{"compound": "rhombohedral SnPbBi2O6", "space_group": "R-3", "method": "PBE", "unit cell volume (hexagonal axes, 30 atoms) [Å³]": 511.6}
{"compound": "cubic InAu2Ca", "space_group": "Fm-3m", "method": "rSCAN", "unit cell volume [Å³]": 341.7, "number of formula units Z": 4}
{"compound": "tetragonal SnZnK2Se4", "space_group": "I-42m", "method": "r2SCAN", "unit cell volume (16 atoms) [Å³]": 441.0}
{"compound": "trigonal BaSiTeO6", "space_group": "P312", "method": "r2SCAN", "unit cell volume (9 atoms) [Å³]": 125.6}
{"compound": "hexagonal AlTaTi", "space_group": "P63/mmc", "method": "LDA", "unit cell volume (Z = 2) [Å³]": 94.93}
{"compound": "orthorhombic ordered Sc0.5Al0.5YN2", "space_group": "Cmmm", "method": "PBEsol", "unit cell volume [Å³]": 198.5, "number of atoms in the cell": 16}
{"compound": "monoclinic ordered Mg0.5Zn0.5O", "space_group": "C2/m", "method": "SevenNet-0 (machine-learned potential)", "unit cell volume (24 atoms) [Å³]": 238.0}
{"compound": "Zr2Pt2SiGe3", "space_group": "Pmm2", "method": "MACE-MPA-0 (machine-learned potential)", "unit cell volume [Å³]": 139.1, "number of formula units Z": 1}